{"compound": "NaCuHfSe3", "space_group": "Pnma", "method": "GGA-PBEsol", "unit cell volume [Å³]": 518.5, "number of formula units Z": 4}
{"compound": "MgCu2SnSe4", "space_group": "P-42m", "method": "DFT-LDA", "unit cell volume (8 atoms) [Å³]": 183.7}
{"compound": "Ag3GaTe2I2", "space_group": "P-4m2", "method": "r2SCAN+rVV10", "unit cell volume (8 atoms) [Å³]": 257.9, "volume per atom [Å³]": 32.24}
{"compound": "tetragonal PbTiO3", "space_group": "P4mm", "method": "GGA-PBE", "remark": "doubtful: it relaxed to a cell whose proportions differ from the given one's by over 8%", "unit cell volume (5 atoms) [Å³]": 69.39}
{"compound": "In3GaSe4S2", "space_group": "I4_1/amd", "method": "r2SCAN+rVV10", "unit cell volume [Å³]": 2021, "number of formula units Z": 8, "volume per atom [Å³]": 25.26}
{"compound": "SnGeSi6", "space_group": "Pm", "method": "r²SCAN", "unit cell volume [Å³]": 176.2, "number of formula units Z": 1}
{"compound": "CsPbI3", "space_group": "P-1", "method": "r2SCAN+rVV10", "unit cell volume [Å³]": 973.6, "number of formula units Z": 4}
{"compound": "WCdAl2", "space_group": "I4/mmm", "method": "r²SCAN", "unit cell volume (Z = 2) [Å³]": 129.9}
{"compound": "Li5GeP3", "space_group": "P2_1/c", "method": "r²SCAN", "unit cell volume (Z = 4) [Å³]": 573.1, "volume per atom [Å³]": 15.92}
{"compound": "wurtzite BeTe", "method": "PET-OMat-S (machine-learned potential)", "unit cell volume [Å³]": 90.95, "number of atoms in the cell": 4}
{"compound": "2H-ZnS", "method": "PBEsol+D3(BJ)", "unit cell volume (Z = 2) [Å³]": 74.90}
{"compound": "RbK3Zn2Se4", "space_group": "Cm", "method": "GGA-PBEsol", "unit cell volume [Å³]": 588.5, "number of formula units Z": 2}